Computed values

r²SCAN+SOC predicts that Hf2O8TiZr (I-4) has a cell volume (24 atoms) of 262.7 Å³ and a volume per atom of 10.95 Å³.
revPBE gives CSiTa2 (R-3m) a volume of the unit cell (hexagonal axes, 12 atoms) of 171.7 Å³ and a volume per atom of 14.31 Å³.
r2SCAN predicts that LiSe2Tl (P-3m1) has a cell volume V (Z = 1) of 91.44 Å³.
HSE06 predicts that RbTe (P-62m) has a cell volume of 582.0 Å³, a number of atoms in the cell of 12 and a volume per atom of 48.50 Å³.
PBEsol predicts that AlC2Mo (P-6m2) has a cell volume V of 45.49 Å³, a number of atoms in the cell of 4 and a volume per atom of 11.37 Å³.
OFR2 predicts that NiAs-type aluminum phosphide (P63/mmc) has a unit cell volume (4 atoms) of 63.92 Å³.
r2SCAN predicts that C3Fe17Pr2 (R-3m) has a conventional cell volume (hexagonal axes) of 851.4 Å³ and a number of formula units Z of 3.
PBEsol predicts that CrFe2Ir9 (P-3m1) has a unit cell volume (Z = 1) of 161.1 Å³.
r²SCAN+U gives LiTl2Pu3O12 (C2/m) a cell volume of 608.0 Å³ and a number of formula units Z of 2.
r2SCAN predicts that Mg2Cu3Zn (P63/mmc) has a unit-cell volume (12 atoms) of 172.7 Å³.
PET-OMAD-S (machine-learned potential) gives Zn2GeO4 (zinc germanate) (I-42d) a conventional cell volume of 337.6 Å³ and a number of atoms in the cell of 28.
r2SCAN gives YNbO4 (yttrium niobate) (I41/amd) a conventional cell volume (24 atoms) of 349.7 Å³ and a volume per atom of 14.57 Å³.